Calculated properties

DFT-r2SCAN run on ordered TiSb₀.₅P₀.₅ (R3m, No. 160) finished: electrons per atom (filled shells, Ti 3d) = 3.0, band centre from the Fermi level (filled shells, Ti 3d) = -2.22 eV, electrons per atom (filled shells, Sb 5s) = 1.6, band centre from the Fermi level (filled shells, Sb 5s) = -9.74 eV, electrons per atom (filled shells, Sb 5p) = 3.6, band centre from the Fermi level (filled shells, Sb 5p) = -3.09 eV